{"formula": "Ca2Rh4Sn3Ge", "sg": "P-4m2", "xc": "DFT (r2SCAN)", "formation energy from the elements [eV per atom]": -0.65}
{"formula": "(11-20) ordered MgSe0.5S0.5 surface", "sg": "P3m1, #156", "case": "Mg2SeS termination above Mg2SeS", "xc": "DFT (r2SCAN)", "mean tensile surface stress (τ11 + τ22)/2 [N/m]": 0.1}
{"formula": "Gd3Bi5O12", "sg": "I-43m, #217", "xc": "DFT (r2SCAN)", "magnetization [T]": 0.24}
{"formula": "CuNiTe4", "sg": "C2/m, #12", "xc": "DFT (r2SCAN)", "EFG tensor eigenvalue Vzz for Cu [×10²¹ V/m²]": -1.87, "Cu quadrupolar asymmetry parameter ηQ": 0.20, "magnitude of the Cu quadrupole coupling constant [MHz]": 9.95, "highest-frequency Cu NQR line [MHz]": 5.01, "EFG tensor eigenvalue Vzz for Ni [×10²¹ V/m²]": -0.51, "Ni quadrupolar asymmetry parameter ηQ": 0.02}
{"formula": "2H-WS2", "sg": "P63/mmc, #194", "case": "titanium dopant on a tungsten site", "xc": "hybrid DFT (HSE06)", "μ_spin(q = 0) [μ_B]": 0, "μ_spin(q = -1) [μ_B]": 1, "μ_spin(q = -2) [μ_B]": 0}
{"formula": "Pt4Co4Al", "sg": "I4/mmm, #139", "xc": "PBEsol+DMFT", "largest screened d-shell local moment in the paramagnetic phase [μ_B]": 1.008, "maximum equal-time d-shell moment [μ_B]": 1.687, "mass enhancement m*/m": 2.449}
{"formula": "CsCrV2O7", "sg": "P2/c", "case": "at 300 K", "xc": "r2SCAN+U", "median speed of the phonons responsible for heat conduction along the easiest heat-flow direction [km/s]": 1.8, "κ-weighted median phonon lifetime for transport along the most conductive direction [ps]": 6.1}
{"formula": "Ca3Cd2Sb4", "sg": "C2/m, #12", "xc": "r2SCAN+SOC", "mean density of states in a window of roughly ±0.2 eV centred on EF [states/eV per atom]": 0.158}
{"formula": "I41/amd YSi2(101) on R-3m Bi2Te3(0001)", "xc": "r2SCAN+rVV10", "shortest interfacial contact distance [Å]": 2.95}
{"formula": "MgCr5S8", "sg": "I-4m2, #119", "xc": "DFT (r2SCAN)", "convex hull distance ΔE_hull [meV atom⁻¹]": 19, "E_coh [eV per atom]": 4.17, "crystal density [g/cm³]": 3.48}
{"formula": "Zn4Cd2SnO8", "sg": "I4/mmm, #139", "xc": "DFT (r2SCAN)", "remark": "doubtful: the cell and its end members may not have kept one structure", "ΔE_mix vs. Fm-3m Cd6SnO8 and Fm-3m Zn6SnO8 [meV atom⁻¹]": 81.05}
{"formula": "BiSe2", "sg": "C2/m, #12", "case": "bromine dopant on a selenium site, site 4i at 0.31 0 0.38", "xc": "hybrid DFT (HSE06)", "donor level (1+/0) above Ev [eV]": 0.79, "donor ionization energy (1+/0) [eV]": 0.00}
{"formula": "ordered Zr0.25Ti0.75S1.75Se0.25", "sg": "P3m1, #156", "case": "on the lattice of ZrSn3S7Se", "xc": "rVV10", "lowest q = 0 optical phonon frequency ν_opt (minus sign if imaginary) [cm^-1]": -123.8}
{"formula": "Zn2Ge3O8", "sg": "P4332", "xc": "r2SCANh", "net magnetic moment μ [μB per atom]": 0.00}
{"formula": "Hf3S2SeTe3", "sg": "P31m, #157", "case": "2D slab, 3 layers", "xc": "r2SCAN+rVV10", "surface electron affinity χ [eV]": 4.75}
{"formula": "C21H14BrClN2", "sg": "P-1, #2", "case": "hydrogen monovacancy, site 2i at 0.3 0.9 0.09", "xc": "r2SCAN+rVV10 with HSE06 band edges", "remark": "further charges may be stable", "unpaired electron number in the q = +1 state": 0.00, "unpaired electron number in the q = 0 state": 1, "unpaired electron number in the q = -1 state": 0.00}
{"formula": "CsLiSnCl4", "sg": "P21/m", "xc": "r2SCAN+rVV10", "convex hull distance ΔE_hull [meV atom⁻¹]": 45, "E_coh [eV per atom]": 3.38, "crystal density [g/cm³]": 3.35, "formation energy E_f calculated with spin–orbit coupling (SOC) [eV per atom]": -1.790}
{"formula": "Ti6TaIn", "sg": "R-3m, #166", "xc": "DFT (r2SCAN)", "ωp [eV]": 2.40, "√⟨v_F²⟩ [×10⁵ m/s]": 1.97, "λ × ρ0 [×10⁻¹⁶ Ω m²]": 20.3, "lowest free-carrier plasma energy [eV]": 2.13, "ħω_p (max) [eV]": 2.85, "best-axis ρλ [×10⁻¹⁶ Ω m²]": 17.8}
{"formula": "Y3Mg4Au4", "sg": "Immm, #71", "xc": "DFT (r2SCAN)", "elastic tensor component C11 [GPa]": 93.5, "elastic tensor component C12 [GPa]": 72.5, "elastic tensor component C13 [GPa]": 70.0, "elastic tensor component C22 [GPa]": 93.7, "elastic tensor component C23 [GPa]": 50.1, "elastic tensor component C33 [GPa]": 94.5}
{"formula": "ordered Ag3In0.5Ga0.5", "sg": "P4/mmm, #123", "xc": "DFT (r2SCAN)", "reflectivity for light of wavelength 450 nm [%]": 68, "reflectivity for light of wavelength 550 nm [%]": 88, "reflectivity for light of wavelength 633 nm [%]": 88, "reflectivity for light of wavelength 650 nm [%]": 88}
{"formula": "CsLuTe2", "sg": "P63/mmc", "xc": "r2SCAN+rVV10", "electron effective mass mn* (density of states) [mₑ]": 1.1, "effective density of states for electrons at T = 300 K [cm^-3]": 2.9e+19, "energy separation to the next conduction band [eV]": 0.21, "mh* [mₑ]": 0.61, "density of states effective mass of holes [mₑ]": 2.3, "valence-band effective DOS at 300 K [cm^-3]": 8.7e+19}
{"formula": "YbP2N4", "sg": "Cc, #9", "xc": "DFT (r2SCAN)", "distance between the nearest phosphorus and nitrogen atoms [Å]": 1.62, "distance between the nearest ytterbium and nitrogen atoms [Å]": 2.36}
{"formula": "NaCa3MgFeSi4O14", "sg": "P1, #1", "xc": "hybrid DFT (HSE06)", "theoretical VBM–CBM gap [eV]": 4.47}
{"formula": "ThZr2F12", "sg": "C2/m", "xc": "DFT (r2SCAN)", "elastic tensor component C11 [GPa]": 190, "elastic tensor component C12 [GPa]": 88.6, "elastic tensor component C13 [GPa]": 56.0, "elastic tensor component C22 [GPa]": 150, "elastic tensor component C23 [GPa]": 72.1, "elastic tensor component C33 [GPa]": 194}